Simulation summary

Sn₂Te₃ (space group Pnma, no. 62) by DFT (r2SCAN) => net magnetisation 0.00 μB per formula unit
tin ditelluride (space group I-42d, no. 122) by HSE06+D3 => net magnetisation 0.00 μB per formula unit
TmMn₂Sn₂ (space group I4/mmm, no. 139) by DFT (PBEsol) (remark: another spin order may be lower) => net magnetisation 6.04 μB per formula unit
Rb₃InP₂ (space group R-3m, no. 166) by r2SCAN+rVV10 => net magnetisation 0.00 μB per formula unit
defect chalcopyrite HgGa2Te4 (space group I-4) by r2SCAN+rVV10 => net magnetisation 0.00 μB per formula unit
Mg₁₅Ti₁₆RuO₄₈ (space group P1, no. 1) by DFT (r2SCAN) => net magnetisation 0.00 μB per formula unit
MoCo₃Ni₃ (space group P4mm, no. 99) by DFT (r2SCAN) (remark: the magnetic order is undecided) => net magnetisation 5.57 μB per formula unit
BaHgO₂ (space group R-3m, no. 166) by DFT (PBE) => net magnetisation 0.00 μB per formula unit
TaNb₄C₅ (space group R-3m, no. 166) by DFT (r2SCAN) => net magnetisation 0.00 μB per formula unit
zincblende gadolinium monoxide by DFT (r2SCAN) => net magnetisation 0.00 μB per formula unit
Ti₃Nb₂Fe₄CuAs₅ (space group I-4m2, no. 119) by DFT (r2SCAN) => net magnetisation 0.00 μB per formula unit
Cd₂ZrO₄ (space group P4₃22, no. 95) by hybrid DFT (HSE06) => net magnetisation 0.00 μB per formula unit
Y₄ZnN₃ (space group P6₃/mmc, no. 194) by DFT (r2SCAN) (remark: the magnetic order is undecided) => net magnetisation 0.6 μB per formula unit
SmOH (space group R-3m, no. 166) by DFT (PBEsol) (remark: another spin order may be lower) => net magnetisation 5.00 μB per formula unit
LaWO₃ (space group Pnma, no. 62) by r2SCAN+U => net magnetisation 0.00 μB per formula unit
MgSbTe2I (space group R-3m) by r2SCAN+rVV10 => net magnetisation 0.00 μB per formula unit
V₃AsTe₃ (space group P6₃/m, no. 176) by r2SCAN+rVV10 => net magnetisation 0.00 μB per formula unit
phosphorus oxynitride (space group Ima2, no. 46) by hybrid DFT (HSE06) => net magnetisation 0.00 μB per formula unit
potassium hexafluoroiridate(V) (space group R-3m, no. 166) by DFT (r2SCAN) (remark: another spin order may be lower) => net magnetisation 2.0 μB per formula unit
Hg2Cd3Cl10 (space group R-3m) by r2SCAN+rVV10 => net magnetisation 0.00 μB per formula unit
TiVSn₂S₈ (space group P2/m, no. 10) by HSE06+D3(BJ) (remark: another spin order may be lower) => net magnetisation 1.00 μB per formula unit
cerium dialuminide (space group Fd-3m, no. 227) by vdW-DF-cx => net magnetisation 0.89 μB per formula unit
FeCoB2 (space group I-4m2) by DFT (r2SCAN) => net magnetisation 1.84 μB per formula unit
LaGaTeO6 (space group Pna21) by DFT (r2SCAN) => net magnetisation 0.00 μB per formula unit